Computed values

At the r²SCAN level, zircon-type GdVO₄ shows a one-dimensional r.m.s. amplitude of vibration of gadolinium atoms at 0 K of 0.031 Å, a one-dimensional r.m.s. amplitude of vibration of vanadium atoms at 0 K of 0.037 Å and a one-dimensional r.m.s. amplitude of vibration of oxygen atoms at 0 K of 0.061 Å.
According to r²SCAN, the (0001) surface of Hf5CN4 [R-3m] (ending in half a plane of Hf over N, Hf, N and Hf) has a direction-averaged surface stress (tensile positive) of 1.3 N/m.
According to r2SCAN+U, double perovskite La₂CuIrO₆ [No. 2] has a calculated width of the forbidden gap in the insulating spin sub-band of 2.54 eV.
According to r²SCAN, Ba₂Nb₂TeO₁₀ [No. 61] has a static relative permittivity of 16.0.
At the r²SCAN level, Hf₂NiN [No. 63] shows a net magnetization of 0.00 μ_B/atom.
According to r²SCAN, Ti₂NiP₂ [No. 194] has an enthalpy of formation of -1.15 eV per atom.
According to r2SCAN+U, LiMnF₄ [No. 14] (temperature: 300 K) has a Λ_median of heat-carrying phonons of 6.7 nm, a median phonon group velocity (heat-carrying modes) of 2.7 km s⁻¹ and a τ_median of heat-conducting phonons of 2.3 ps.
According to r2SCAN+rVV10 with HSE06 band edges, Fm-3m SrSe(100) on I4/mmm Sr3Ti2O7(001) has a VBM of the film relative to the substrate of 0.48 eV and a CBM of the film relative to the substrate of -0.03 eV.
According to r²SCAN, RbPd(SO₄)₂ [No. 12] has an effective mass of holes in the b direction of 3.9 mₑ and a mh* (∥ a) of 12 mₑ.
According to HSE12, Zn_Al (13-fold site) in Ti₆Ir₇Al₁₆ [No. 225] (1/16 substitution) (remark: doubtful) has a DOS within ~0.4 eV of EF of 0.422 states/eV per atom.
According to r2SCAN+rVV10, amorphous Ge₄₄Se₅₆ (at.%) (remark: a learned potential made the glass) has an ε∞ of 9.37 and an ε(0) of 17.6.
At the r²SCAN level, Sr2Pt4Zn3Sb [P-4m2] shows an enthalpy of formation of -0.77 eV per atom.
According to r2SCAN+U, MnAuF₆ [No. 15] has a fractional change in magnetic moment per fractional change in volume of 0.01.
According to r2SCAN+U, Mg₂NbVO₆ [No. 146] has an electron effective mass m* of 8.60 mₑ.
At the r²SCAN level, the (101) surface of CdBeO₂ [No. 122] (outermost layer half a layer of O, subsurface Cd, from the bulk band edges) shows a surface ionization potential of 5.64 eV.
At the r²SCAN level, Mg₂ZrSnO₆ [No. 146] shows an electron effective mass mn* (density of states) of 0.55 mₑ, an effective conduction band density of states (300 K) of 1e+19 cm^-3, an energy separation to the next conduction band of 1.05 eV, a hole effective mass mp* of 5.3 mₑ, a hole DOS effective mass of 17 mₑ and an effective DOS Nv (T = 300 K) of 1.8e+21 cm^-3.
At the PET-OMat-S (machine-learned potential) level, SrLaAgCu [F-43m] shows a GH of 19.29 GPa, a VRH Young's modulus of 50.19 GPa, a C11 of 65.97 GPa, a C12 of 29.99 GPa, a C44 of 20.21 GPa and a Poisson's ratio (Hill) of 0.301.
At the r²SCAN level, Pd₅Bi₂Sb₂ [No. 12] shows a modulus of elasticity in shear of 16.2 GPa, a modulus of elasticity of 45.6 GPa, a Poisson's ratio (μ) of 0.41, a crystallographic density Dx of 11.1 g/cm3, a bulk modulus of 80.8 GPa and an elastic anisotropy index Aᵁ of 1.7.
At the HSE level, KAg₂NpBr₈ [No. 2] shows a calculated Eg of 0.49 eV.
According to r²SCAN, the (0001) surface of WRu₃ [No. 187] (outermost layer Ru, subsurface Ru and W and, on the other side, outermost layer Ru, subsurface W) has a surface energy averaged over both terminations of 2.43 J/m^2 and a tensile surface stress averaged over both faces and all in-plane directions of 1.9 N/m.
At the r²SCAN level, α-Na₂Si₂O₅ (remark: without LO-TO splitting) shows a highest-frequency Γ mode without LO–TO splitting of 1245 1/cm.
At the r2SCAN + SOC level, SrCeV2O8 [I-4m2] shows a valence-band spin-splitting energy of 0.00 meV and a SOC-induced conduction-band spin splitting of 3 meV.
At the r²SCAN level, Zr2CoCuGe2 [Pmc21] shows an enthalpy of formation of -0.65 eV per atom.
According to r²SCAN, V₅Se₄ [No. 87] (pressurized to 8 GPa) has a calculated Eg of 0.00 eV.
According to r²SCAN, ZrP [Fm-3m] has a ħω_p of 6.72 eV, a square root of the mean-square Fermi velocity of 8.40 ×10⁵ m/s and a resistivity–mean free path product (ρλ) of 9.46 ×10⁻¹⁶ Ω m².
According to r2SCAN + SOC, C₁₆H₈F₄N₂ [No. 15] has a valence-band spin-splitting energy of 0.00 meV, a valence-band spin-splitting strength αv of 0.00 eV Å, a SOC-induced conduction-band spin splitting of 0.00 meV and a linear spin-splitting coefficient of the conduction band of 0.00 eV Å.
At the r2SCAN+rVV10 level, PbCe4S8 [C2/m] shows a mean Pb Bader volume of 25.2 Å^3, a mean Ce Bader volume of 19.9 Å^3 and a mean S Bader volume of 34.8 Å^3.
At the r2SCAN+rVV10 level, amorphous Al61Mg17B14Si8 oxynitride with 12% N (remark: a learned potential made the glass) shows a harmonic specific heat at 500 K of 1.05 J/(g K) and a harmonic specific heat at 600 K of 1.11 J/(g K).
According to r2SCAN+rVV10, the (100) surface of BaAg₂GeTe₄ [No. 23] has an E_surf of 0.35 J/m^2.
At the r2SCAN with HSE06 band edges level, Mn_La in La₃AgSiSe₇ [No. 173] (remark: further charges may be stable) shows a ZPL energy for electron capture by the 0 charge state of 1.88 eV, a Franck–Condon relaxation energy on electron trapping by the 0 charge state of 0.32 eV, an emission peak energy for radiative electron capture in charge state 0 of 1.56 eV and a PL FWHM (300 K, electron capture, initial charge 0) of 0.31 eV.
At the r2SCAN+rVV10 level, SrGdAgSe2S [Cmcm] shows an Ag 4d orbital occupancy per atom of 9.7, an Ag 4d-band center vs. VBM (occupied states) of -3.99 eV, a Gd 5d orbital occupancy per atom of 1.9, a Gd 4f orbital occupancy per atom of 7.1, a Gd 4f-band center vs. VBM (occupied states) of -4.74 eV and a Se 4p orbital occupancy per atom of 4.9.
At the HSE level, TlHgUBr₆ [No. 163] shows a largest unsigned sphere-projected magnetic moment among uranium sites of 1.22 μB.